Computed values

Formula; Space group; Theory; Phonon entropy Sph(50 K) [J/(mol K)]; Phonon entropy Sph(100 K) [J/(mol K)]; Phonon entropy Sph(200 K) [J/(mol K)]; Phonon entropy Sph(298 K) [J/(mol K)]; Phonon entropy Sph(600 K) [J/(mol K)]; Phonon entropy Sph(1000 K) [J/(mol K)]
HfLa2O5; Pnma; r²SCAN; 14.4; 52.0; 127.2; 188.0; 312.0; 410.4